Calculations on TlSrCrCl₆ (#163) with HSE06 hybrid DFT yield a largest unsigned sphere-projected magnetic moment among chromium sites of 2.78 μB. With HSE06 hybrid DFT, we obtain for Mo₉O₂₆ (#13) a largest unsigned sphere-projected magnetic moment among molybdenum sites of 0.15 μB. With HSE06 hybrid DFT, we obtain for Ca₂PbCoCl₈ (#10) a largest unsigned sphere-projected magnetic moment among cobalt sites of 2.71 μB. With HSE06 hybrid DFT, we obtain for Ba₂Co₉O₁₄ (#148) a largest unsigned sphere-projected magnetic moment among cobalt sites of 2.60 μB. Calculations on Sr₂Ir₃O₉ (#197) with HSE06 hybrid DFT yield a largest unsigned sphere-projected magnetic moment among iridium sites of 0.31 μB. Calculations on Ba₂Cu(PO₄)₂ (#12) with HSE06 hybrid DFT yield a largest unsigned sphere-projected magnetic moment among copper sites of 0.76 μB. Calculations on Li₂NiMn(PO₄)₂ (#11) with HSE06 hybrid DFT yield a largest unsigned sphere-projected magnetic moment among manganese sites of 4.24 μB and a largest unsigned sphere-projected magnetic moment among nickel sites of 1.74 μB. With HSE06 hybrid DFT, we obtain for CsCu₂F₄ (#88) a largest unsigned sphere-projected magnetic moment among copper sites of 0.42 μB. With HSE06 hybrid DFT, we obtain for Sr8Rh3TiO16 (I-42m) a largest unsigned sphere-projected magnetic moment among rhodium sites of 0.56 μB and a largest unsigned sphere-projected magnetic moment among oxygen sites of 0.11 μB. With HSE06 hybrid DFT, we obtain for FeScIn₂O₆ (#146) a largest unsigned sphere-projected magnetic moment among iron sites of 4.04 μB and a largest unsigned sphere-projected magnetic moment among oxygen sites of 0.11 μB. With HSE06 hybrid DFT, we obtain for Ni3PtO6 (R3) a largest unsigned sphere-projected magnetic moment among nickel sites of 1.65 μB. With HSE06 hybrid DFT, we obtain for Sr₆InCr(BO₃)₆ (#148) a largest unsigned sphere-projected magnetic moment among chromium sites of 2.47 μB. With HSE06 hybrid DFT, we obtain for TlHg₂PdBr₈ (#2) a largest unsigned sphere-projected magnetic moment among thallium sites of 0.21 μB and a largest unsigned sphere-projected magnetic moment among bromine sites of 0.13 μB. Calculations on TlVSbI₆ (#149) with HSE06 hybrid DFT yield a largest unsigned sphere-projected magnetic moment among vanadium sites of 2.69 μB. With HSE06 hybrid DFT, we obtain for Cs₃CaTc₂O₈ (#164) a largest unsigned sphere-projected magnetic moment among technetium sites of 0.65 μB. With HSE06 hybrid DFT, we obtain for LiCuP₃O₉ (#2) a largest unsigned sphere-projected magnetic moment among copper sites of 0.81 μB. Calculations on Ni(HSeO₃)₂·4H₂O (#15) with HSE06 hybrid DFT yield a largest unsigned sphere-projected magnetic moment among nickel sites of 1.74 μB. With HSE06 hybrid DFT, we obtain for Ag₃NiCl₈ (#12) a largest unsigned sphere-projected magnetic moment among nickel sites of 1.70 μB, a largest unsigned sphere-projected magnetic moment among silver sites of 0.41 μB and a largest unsigned sphere-projected magnetic moment among chlorine sites of 0.27 μB. With HSE06 hybrid DFT, we obtain for Ag3PdF8 (R-3m) a largest unsigned sphere-projected magnetic moment among silver sites of 0.23 μB and a largest unsigned sphere-projected magnetic moment among fluorine sites of 0.13 μB. With HSE06 hybrid DFT, we obtain for CsEr₆CI₁₂ (#148) (remark: 4f moments left out) a largest unsigned sphere-projected magnetic moment among carbon sites of 0.17 μB and a largest unsigned sphere-projected magnetic moment among erbium sites of 0.14 μB. Calculations on CoPuO₄(OH)₂ (#2) with HSE06 hybrid DFT yield a largest unsigned sphere-projected magnetic moment among cobalt sites of 3.04 μB and a largest unsigned sphere-projected magnetic moment among plutonium sites of 1.27 μB. Calculations on CsTlV₂Br₈ (#148) with HSE06 hybrid DFT yield a largest unsigned sphere-projected magnetic moment among vanadium sites of 1.75 μB. With HSE06 hybrid DFT, we obtain for Na₂TiCl₄ (#55) a largest unsigned sphere-projected magnetic moment among titanium sites of 1.57 μB. With HSE06 hybrid DFT, we obtain for La₃Ga₂CrO₉ (#164) a largest unsigned sphere-projected magnetic moment among chromium sites of 2.37 μB. Calculations on K₃NaFe₂O₈ (#164) with HSE06 hybrid DFT yield a largest unsigned sphere-projected magnetic moment among iron sites of 1.44 μB. With HSE06 hybrid DFT, we obtain for KCu2MoCl8 (P-1) a largest unsigned sphere-projected magnetic moment among molybdenum sites of 1.37 μB and a largest unsigned sphere-projected magnetic moment among copper sites of 0.35 μB. Calculations on Sr₂MnO₃Br (#129) with HSE06 hybrid DFT yield a largest unsigned sphere-projected magnetic moment among manganese sites of 3.27 μB and a largest unsigned sphere-projected magnetic moment among oxygen sites of 0.15 μB. Calculations on In₂NbCl₆ (#14) with HSE06 hybrid DFT yield a largest unsigned sphere-projected magnetic moment among niobium sites of 0.62 μB. Calculations on In₂VCl₅ (#44) with HSE06 hybrid DFT yield a largest unsigned sphere-projected magnetic moment among vanadium sites of 1.66 μB. Calculations on MgRhF6 (C2/m) with HSE06 hybrid DFT yield a largest unsigned sphere-projected magnetic moment among rhodium sites of 0.61 μB. With HSE06 hybrid DFT, we obtain for FrFe(SO₄)₂ (#147) a largest unsigned sphere-projected magnetic moment among iron sites of 4.12 μB. Calculations on Ra₂Cu(OH)₆ (#14) with HSE06 hybrid DFT yield a largest unsigned sphere-projected magnetic moment among copper sites of 0.74 μB.